First-principles data

| Formula | Symmetry | Theory | Remark | Enthalpy of mixing ΔH_mix from the I4/mmm end members TiNi2 and ZrNi2 [meV/atom] |
|---|---|---|---|---|
| orthorhombic Ni4TiZr | Cmmm | EAM (force field) | doubtful: it relaxed to a cell whose proportions differ from the given one's by over 8% | -25.52 |